Calculations on PrCo2B2 (I4/mmm) with PBEsol+DMFT yield a largest screened d-shell local moment in the paramagnetic phase of 0.053 μ_B, a largest unscreened (instantaneous) d-shell local moment of 1.412 μ_B and a m*/m$_{band}$ of 1.152.
With r2SCAN meta-GGA, we obtain for an Ir$_3$CoSi$_2$(110) slab (Pmc2$_1$) (10.4 Å thick) a magnetization M of 0.28 μB per atom.
Calculations on ordered Nb$_3$In$_{0.5}$Ga$_{0.5}$ (Pm$\bar{3}$) (-1.2% uniaxial strain parallel to [111]) with r2SCAN meta-GGA (remark: doubtful: the cells may differ in a second way, such as a distortion that only some of them made, so their differences needn't come from the stated change) yield an electronic density of states near the Fermi level (within about 0.2 eV) of 1.300 states/eV per atom and a strain energy of 0.063 meV per atom.
With r²SCAN+rVV10, we obtain for AgI$_2$Cl$_4$ (Imm2) a monolayer thickness t (top to bottom atomic plane) of 3.17 Å, an interlayer d-spacing of the bulk of 4.60 Å and a shortest distance between atoms in adjacent layers of 3.46 Å.
Calculations on γ''-NbNi$_3$ with r2SCAN meta-GGA yield a r.m.s. amplitude of thermal vibration of Nb along the c-axis at T = 298 K of 0.059 Å, a square root of the mean-square displacement (MSD) of Nb along an axis normal to c at 298 K of 0.057 Å, a r.m.s. amplitude of thermal vibration of Ni along the c-axis at T = 298 K of 0.066 Å and a square root of the mean-square displacement (MSD) of Ni along an axis normal to c at 298 K of 0.066 Å.
Calculations on La$_2$NHTe (I$\bar{4}$m2) with r2SCAN meta-GGA yield a r.m.s. amplitude of thermal vibration of Te along the c-axis at T = 298 K of 0.104 Å and a square root of the mean-square displacement (MSD) of Te along an axis normal to c at 298 K of 0.094 Å.
Calculations on a SnGe$_2$(100) slab (I$\bar{4}$m2) (H-passivated thin film, t = 8.4 Å) with HSE06 hybrid DFT yield a surface electron affinity (EA) of 3.64 eV.
Calculations on cubic Sc$_2$O$_3$ (Ia$\bar{3}$) with DFT-LDA yield a theoretical lowest direct bandgap of 3.85 eV. As measured, it has a band gap of 6.0 eV (approximate).
With r²SCAN+rVV10, we obtain for an Al$_2$SeS$_2$(110) slab (I4$_1$md) (terminated by Al over half a layer of S and Se, from the bulk band edges) a surface electron affinity (EA) of 2.89 eV.
With r2SCAN meta-GGA, we obtain for LiCa$_2$Rh$_3$ (R$\bar{3}$m) a R(450 nm) of 59 %, a R(550 nm) of 62 %, a R(633 nm) of 58 % and a R(650 nm) of 59 %.
With r2SCAN meta-GGA, we obtain for Ca$_2$Cu$_4$ZnGe$_3$ (P$\bar{4}$m2) a D(E$_F$) of 0.39 per eV per atom.
Calculations on a Gd$_3$YO$_6$(10$\bar{1}$1) slab (R$\bar{3}$) (terminated by half a layer of Gd over O and O, from the bulk band edges) with HSE06 hybrid DFT yield a surface electron affinity (EA) of 0.34 eV.